First-principles data

| Crystal | Symmetry | Case | Theory | Average volume per atom [A^3/atom] |
|---|---|---|---|---|
| Al3P2As | P-4m2 | at 4 GPa | GFN1-xTB (tight binding) | 20.4 |
| orthorhombic CsY18Au38 | Fmm2 | - | DFT (r2SCAN) | 22.1 |
| As2S2Se | P21/c | - | HSE06+D3 | 25.4 |
| trigonal Hf2W3CN4 | P3m1 | - | r²SCAN+rVV10 | 10.7 |
| orthorhombic Mg5Pd6Pt | Immm | - | DFT (r2SCAN) | 15.5 |
| tetragonal Mn2FeIr2CoGa2 | P-4m2 | - | HISS | 13.9 |
| orthorhombic AgTaWMo | Cmm2 | - | r²SCAN+SOC | 16.6 |
| trigonal Sr2La4Al5OsO18 | P-3 | - | hybrid DFT (HSE06) | 11.0 |